First-principles data

| Crystal | Symmetry | Method | Result |
|---|---|---|---|
| Mg4Zn3 | P6/mmm | r²SCAN | energy above hull 33 meV/atom; cohesive energy 1.68 eV/atom; states at Fermi level 0.32 per eV per atom; unenhanced Sommerfeld coefficient 5.32 mJ/(mol K²); density 3.80 g/cm³ |
| Ga2ZnMg3Y2Gd | Amm2 | r²SCAN | energy above hull 0.0 meV/atom; cohesive energy 3.23 eV/atom; states at Fermi level 0.39 per eV per atom; unenhanced Sommerfeld coefficient 8.28 mJ/(mol K²); density 5.00 g/cm³ |
| MnV2Ge | Ama2 | r²SCAN | energy above hull 14 meV/atom; cohesive energy 4.44 eV/atom; states at Fermi level 0.41 per eV per atom; unenhanced Sommerfeld coefficient 3.88 mJ/(mol K²); density 7.33 g/cm³ |
| MnCo2Se4 | C2/m | r²SCAN | energy above hull 46 meV/atom; cohesive energy 3.72 eV/atom; states at Fermi level 0.17 per eV per atom; unenhanced Sommerfeld coefficient 2.87 mJ/(mol K²); density 6.39 g/cm³ |
| Hf5TaCo6 | Immm | r²SCAN | energy above hull 19 meV/atom; cohesive energy 6.04 eV/atom; states at Fermi level 0.51 per eV per atom; unenhanced Sommerfeld coefficient 14.4 mJ/(mol K²); density 12.63 g/cm³; formation energy with spin-orbit coupling -0.369 eV/atom |
| Pu2BrF4 | R-3m | r2SCAN+U | energy above hull 0.0 meV/atom; states at Fermi level 1.04 per eV per atom; unenhanced Sommerfeld coefficient 17.22 mJ/(mol K²); density 8.79 g/cm³; states at Fermi level with spin-orbit coupling 1.20 per eV per atom |
| SnPt2Ce | P63/mmc | r²SCAN | energy above hull 11 meV/atom; cohesive energy 5.64 eV/atom; states at Fermi level 1.08 per eV per atom; unenhanced Sommerfeld coefficient 10.20 mJ/(mol K²); density 12.69 g/cm³; formation energy with spin-orbit coupling -0.966 eV/atom |
| Mg2CaBaSi2 | P-3m1 | r²SCAN | energy above hull 65 meV/atom; cohesive energy 3.24 eV/atom; states at Fermi level 0.10 per eV per atom; unenhanced Sommerfeld coefficient 1.44 mJ/(mol K²); density 2.99 g/cm³ |